Computed values

Task: estimate the HSE06 hybrid DFT result for a Co atom occupying an Al site in glassy aluminum-hafnium-oxygen (25 at.% Al, 12.5 at.% Hf and 62.5 at.% O) (remark: this method missed its lab check; a learned potential made the glass).
Answer: standard deviation over sites of the vertical level above valence band (charge +1 to 0) 0.49 eV, standard deviation over sites of the vertical level above valence band (charge 0 to -1) 0.59 eV, standard deviation over sites of the vertical level above valence band (charge -1 to 0) 0.22 eV and standard deviation over sites of the vertical level above valence band (charge -2 to -1) 0.26 eV